First-principles data

With r²SCAN, we obtain for Ca4Ga5Sb10 in Pmc2_1, orthorhombic (spin polarization neglected) a density of 5.10 g/cm^3, a cohesive energy (E_coh) of 3.04 eV/atom and a density of states at the Fermi level of 0.148 per eV per atom.
Calculations on La2NiSnS6 in P-3m1, trigonal with r2SCAN+rVV10 yield an atomic volume of 23.7 Å3/atom.
Calculations on Hg3RuF6 in P-31m, trigonal with r²SCAN yield a calculated band gap including spin-orbit coupling of 0.00 eV.
Calculations on CuSnTeO6 in C2/c, monoclinic with HSE06 yield a calculated minimum vertical gap between the valence and conduction bands of 3.49 eV and a calculated band gap including spin-orbit coupling of 3.34 eV.
Calculations on ScMn2B4 in Immm with r²SCAN yield a density of 5.11 g/cm^3, a ΔE vs. competing phases of 62 meV per atom, a cohesive energy (E_coh) of 5.61 eV/atom and a density of states at the Fermi level of 0.28 per eV per atom.
Calculations on the Co(0001)/Si3N4(0001) (β-silicon nitride structure) interface with r2SCAN+rVV10 yield an interfacial spacing d of 1.69 Å.
Calculations on V3Mo3Al2C4 in P-3m1 with GGA-PBEsol yield an elastic constant C33 of 371.2 GPa, an elastic constant C44 of 148.6 GPa, an isotropic Poisson ratio (VRH) of 0.243, an isotropic aggregate V_P of 7.785 km/s, a polycrystalline transverse sound velocity of 4.538 km/s and a Debye temperature (elastic) of 664.1 K.
Calculations on Pb2Zr3O8 in C2/m with LC-ωPBE yield an atomic volume of 16.4 Å3/atom.
Calculations on Sr3As2 in Pnma, orthorhombic (T = 600 K) with r2SCAN+rVV10 yield a κ_lat (a axis) of 0.82 W m-1 K-1, a b-axis lattice thermal conductivity of 1.1 W m-1 K-1 and a c-axis phonon thermal conductivity k_ph of 0.67 W m-1 K-1.
Calculations on AcGe2 in I4_1/amd, tetragonal with r²SCAN yield an elastic shear modulus of 20 GPa and an E of 55 GPa.
With GGA-PBEsol, we obtain for Ga3In2P4Sb in Imm2, orthorhombic a lowest Γ-point phonon frequency excluding acoustic modes (imaginary reported as negative) of 33.27 cm^-1.
Calculations on CuInAl4S8 in R3m with r²SCAN (remark: signs depend on the cell's orientation) yield a second-order non-linear optical coefficient d22 of -7.53 pm/V, a second-order non-linear optical coefficient d33 of -5.40 pm/V and a second-order non-linear optical coefficient d31 of 5.15 pm/V.
With r²SCAN, we obtain for Zr9Al4O3 in P6_3/mmc, hexagonal an optical reflectivity R at 450 nm of 51 %, an optical reflectivity R at 550 nm of 52 %, an optical reflectivity R at 633 nm of 52 % and an optical reflectivity R at 650 nm of 51 %.
With r2SCAN+U, we obtain for KTl4Np3O12 in I4/mmm, tetragonal an E_above_hull of 40 meV per atom and a density of 8.68 g/cm^3.
Calculations on neutral V_Ga in Y5Ga3 in C2/m, monoclinic (Wyckoff position 8j (0.2, 0.3, 0.79), Ga-rich limit) with r²SCAN yield a defect formation energy without geometry optimisation of 2.44 eV and a total magnetic moment change ΔM of -0.9 μB.
With optB88-vdW, we obtain for TaNb3AsP3 in Cm (at 10 GPa) a near-Fermi-level density of states (DOS, window half-width ≈ 0.2 eV) of 0.137 states/eV per atom.